Simulation summary

Calculations on H at an interstitial site (H_i) in Cd3TeO6 (tricadmium tellurate) (space group #148) with r²SCAN, against HSE06's band edges yield an acceptor level of interstitial hydrogen above the valence-band maximum of 2.44 eV.

Calculations on RbNa2Ag3Sb2 (space group #166) with r²SCAN+rVV10 yield a formation energy from the elements of -0.4 eV/atom.

Calculations on V3GeN (space group #63) with DFT (r2SCAN) yield an average volume per atom of 12 Å³/atom.

Calculations on rock-salt PbSe (space group Fm-3m) (-2.4% biaxial strain in the (001) plane, other dimensions held) with GFN1-xTB (tight binding) yield an energy relative to the unstrained structure of 28.83 meV/atom and an avg. in-plane stress (+ = tension) of -7.863 GPa.